formula & symmetry & system & theory & remark & result \\
\hline
Zn$_2$MoO$_4$(TeO$_3$) & P2$_1$, No. 4 & point defect N$_\text{O}$, site 2a at 0.5 0.11 0.73, in the growth that favours it most & r2SCAN with HSE06 band edges & - & ΔE$_f$(q = +3) with the Fermi energy at the VBM 0.34 eV; ΔE$_f$(q = +2) with the Fermi energy at the VBM 1.31 eV; ΔE$_f$(q = +1) with the Fermi energy at the VBM 2.63 eV; ΔE$_f$(q = 0) with the Fermi energy at the VBM 4.08 eV; ΔE$_f$(q = -1) with the Fermi energy at the VBM 5.77 eV \\
spinel Y$_2$MgSe$_4$ & - & point defect Br$_\text{Se}$, in the growth that favours it most & r2SCAN+rVV10 with HSE06 band edges & - & ΔE$_f$(q = +1) with the Fermi energy at the VBM -1.61 eV; ΔE$_f$(q = 0) with the Fermi energy at the VBM 0.52 eV \\
Al4SnSe7 & Pc & N on Se's site, site 2a at 0.21 0.24 0.93, in the growth that favours it most & r2SCAN+rVV10 with HSE06 band edges & further charges may be stable & ΔE$_f$(q = 0) with the Fermi energy at the VBM 2.21 eV; ΔE$_f$(q = -1) with the Fermi energy at the VBM 2.81 eV \\
Ba$_2$Ti$_4$O$_9$F$_2$ & C2/m, No. 12 & point defect Cl$_\text{O}$, site 2a at 0 0 0, in the growth that favours it most & r2SCAN with HSE06 band edges & further charges may be stable & ΔE$_f$(q = 0) with the Fermi energy at the VBM 2.40 eV \\
orthorhombic SrBi$_2$Ta$_2$O$_9$ & Cmc2$_1$, No. 36 & point defect F$_\text{O}$, site 4a at 0 0.21 0.48, in the growth that favours it most & r2SCAN with HSE06 band edges & further charges may be stable & ΔE$_f$(q = +1) with the Fermi energy at the VBM -2.49 eV; ΔE$_f$(q = 0) with the Fermi energy at the VBM 1.26 eV \\
CaMgSe$_2$ & R$\bar{3}$m, No. 166 & point defect Pr$_\text{Ca}$, in the growth that favours it most & r2SCAN with HSE06 band edges & further charges may be stable & ΔE$_f$(q = +1) with the Fermi energy at the VBM -1.95 eV; ΔE$_f$(q = 0) with the Fermi energy at the VBM 0.81 eV; ΔE$_f$(q = -1) with the Fermi energy at the VBM 4.27 eV; ΔE$_f$(q = -2) with the Fermi energy at the VBM 7.93 eV \\
orthorhombic ZnGeN$_2$ & - & point defect V$_\text{Ge}$, in equilibrium with the phases into which the crystal would decompose & r2SCAN with HSE06 band edges & further charges may be stable & ΔE$_f$(q = +4) with the Fermi energy at the VBM 3.08 eV; ΔE$_f$(q = +3) with the Fermi energy at the VBM 3.51 eV; ΔE$_f$(q = +2) with the Fermi energy at the VBM 4.08 eV; ΔE$_f$(q = +1) with the Fermi energy at the VBM 5.31 eV; ΔE$_f$(q = 0) with the Fermi energy at the VBM 7.00 eV; ΔE$_f$(q = -1) with the Fermi energy at the VBM 9.56 eV \\
CaF2 & Fm-3m & Mg on Ca's site, in the growth that favours it most & r2SCAN with HSE06 band edges & further charges may be stable & ΔE$_f$(q = 0) with the Fermi energy at the VBM 0.86 eV; ΔE$_f$(q = -1) with the Fermi energy at the VBM 10.61 eV; ΔE$_f$(q = -2) with the Fermi energy at the VBM 19.31 eV \\
zircon-type YAsO4 & I41/amd & Y on As's site, in the growth that favours it most & r2SCAN with HSE06 band edges & - & ΔE$_f$(q = +4) with the Fermi energy at the VBM 0.83 eV; ΔE$_f$(q = +3) with the Fermi energy at the VBM 0.95 eV; ΔE$_f$(q = +2) with the Fermi energy at the VBM 1.93 eV; ΔE$_f$(q = +1) with the Fermi energy at the VBM 2.96 eV; ΔE$_f$(q = -1) with the Fermi energy at the VBM 7.50 eV; ΔE$_f$(q = -2) with the Fermi energy at the VBM 10.28 eV \\
Sr$_2$Bi$_2$O$_7$ & Imma, No. 74 & point defect Sn$_\text{Bi}$, site 4d at 0.25 0.25 0.75, in equilibrium with the phases into which the crystal would decompose & r2SCAN with HSE06 band edges & - & ΔE$_f$(q = +1) with the Fermi energy at the VBM 0.96 eV; ΔE$_f$(q = 0) with the Fermi energy at the VBM 1.59 eV; ΔE$_f$(q = -1) with the Fermi energy at the VBM 2.27 eV \\
ordered Cd$_{0.5}$Zn$_{0.5}$Te & P3m1, No. 156 & point defect Te$_\text{Cd}$, in the growth that favours it most & r2SCAN+rVV10 with HSE06 band edges & further charges may be stable & ΔE$_f$(q = +2) with the Fermi energy at the VBM 1.01 eV; ΔE$_f$(q = +1) with the Fermi energy at the VBM 1.11 eV; ΔE$_f$(q = 0) with the Fermi energy at the VBM 1.55 eV; ΔE$_f$(q = -1) with the Fermi energy at the VBM 2.76 eV; ΔE$_f$(q = -2) with the Fermi energy at the VBM 3.84 eV \\
sillimanite (Al$_2$SiO$_5$) & - & point defect N$_\text{O}$, site 8d at 0.22 0.01 0.87, in the growth that favours it most & r2SCAN with HSE06 band edges & further charges may be stable & ΔE$_f$(q = 0) with the Fermi energy at the VBM 2.27 eV; ΔE$_f$(q = -1) with the Fermi energy at the VBM 5.35 eV \\